## rhombohedral ScGaN2 [R-3m, No. 166]
PET-OMat-S (machine-learned potential) results
unit cell volume (hexagonal axes): 256.0 Å³
number of atoms in the cell: 24

## cubic CsTlPb2F6 [Fm-3m, No. 225]
DFT (PBE) results
volume of the conventional unit cell: 930.4 Å³
number of formula units Z: 4